{"formula": "iron germanium telluride (Fe₃GeTe₂)", "sg": "P6₃/mmc, #194", "xc": "DFT (r2SCAN)", "magnetisation μ0M in r2SCAN [T]": 0.70}
{"formula": "vanadium monoantimonide (VSb)", "sg": "P4/nmm, #129", "xc": "r2SCAN+rVV10", "energy of formation [eV/atom]": 0.20}
{"formula": "Cd₅ZnTeS₃Se₂", "sg": "Cm, #8", "xc": "Stillinger-Weber (force field)", "bulk modulus [GPa]": 59}
{"formula": "Sr₃Ga₂Ge₂", "sg": "Immm, #71", "xc": "DFT (r2SCAN)", "volume [Å³/atom]": 27.4}
{"formula": "VSbO₂F₆", "sg": "P-1, #2", "case": "electron carriers", "xc": "HSE06 + SOC", "remark": "The electrons are so heavy that they may hop rather than move in bands, which the calculation assumes", "Seebeck coefficient at 300 K (doping 1e+18 per cm³) [μV/K]": -769, "Seebeck coefficient at 300 K (doping 1e+19 per cm³) [μV/K]": -571, "Seebeck coefficient at 300 K (doping 1e+20 per cm³) [μV/K]": -372, "Seebeck coefficient at 300 K (doping 1e+21 per cm³) [μV/K]": -166}
{"formula": "Au₄GaSb", "sg": "P-1, #2", "xc": "DFT (r2SCAN)", "mean Bader charge (Au) [e]": -0.35, "mean Bader charge (Ga) [e]": 0.74, "mean Bader charge (Sb) [e]": 0.65}
{"formula": "CuNbS₃", "sg": "Pnma, #62", "xc": "DFT (r2SCAN)", "shear modulus [GPa]": 26.0, "Young's modulus [GPa]": 65.7, "Poisson ratio": 0.26, "density [g/cm³]": 4.20, "hydrostatic bulk modulus [GPa]": 44.0, "universal anisotropy index": 0.92}
{"formula": "Fr₂Te₂Se₃", "sg": "C2/m, #12", "xc": "r2SCAN+rVV10", "wavelength (dip in reflectance) [nm]": 460, "reflectance (dip in reflectance) [%]": 30}
{"formula": "Al₈C₃N₄", "sg": "R-3m, #166", "measured": "density 3.05 g/cm³", "xc": "DFT (r2SCAN)", "shear modulus [GPa]": 115, "Young's modulus [GPa]": 285, "Poisson ratio": 0.24, "density [g/cm³]": 3.10, "hydrostatic bulk modulus [GPa]": 184, "universal anisotropy index": 0.21}
{"formula": "Hf₃NbC₄", "sg": "Cmmm, #65", "xc": "DFT (r2SCAN)", "colour CIELAB (L*)": 69, "colour CIELAB (a*)": -3, "colour CIELAB (b*)": -1, "colour CIELAB (C*)": 3}
{"formula": "SnSb6Te10", "sg": "R-3m", "xc": "r2SCAN+rVV10", "energy above hull [meV/atom]": 0.0, "cohesive energy [eV/atom]": 2.81, "density [g/cm³]": 6.36, "formation energy with spin-orbit coupling [eV/atom]": -0.142}
{"formula": "gallium orthovanadate (GaVO₄)", "sg": "C2/m, #12", "case": "electron carriers", "xc": "HSE06 + SOC", "highest power factor over relaxation time (300 K) [×10¹⁰ W/(m K² s)]": 48, "highest power factor over relaxation time (600 K) [×10¹⁰ W/(m K² s)]": 57, "highest power factor over relaxation time (900 K) [×10¹⁰ W/(m K² s)]": 54}
{"formula": "LaIrInGa₄", "sg": "P4/mmm, #123", "xc": "DFT (r2SCAN)", "mean Bader charge (La) [e]": 1.27, "mean Bader charge (Ir) [e]": -1.38, "mean Bader charge (In) [e]": -0.31, "mean Bader charge (Ga) [e]": 0.11}
{"formula": "Li₄Ge₉O₂₀", "sg": "C2, #5", "xc": "DFT (r2SCAN)", "energy above hull [meV/atom]": 32, "cohesive energy [eV/atom]": 4.87, "density [g/cm³]": 4.50}
{"formula": "Zn2GaCr3Se8", "sg": "R-3m", "xc": "DFT (r2SCAN)", "Neel temperature [K]": 134, "mean field temperature [K]": 207, "Curie Weiss temperature [K]": 114, "magnon bandwidth [meV]": 55, "fastest magnon speed [km/s]": 7.4, "slowest magnon speed [km/s]": 5.4}
{"formula": "Ge₃Sn₄", "sg": "C2/m, #12", "xc": "AM05", "remark": "doubtful: the average over energy may be far from the value at the Fermi level itself, and can even change the other way", "density of states within about 0.2 eV of the Fermi level [states/eV per atom]": 0.449}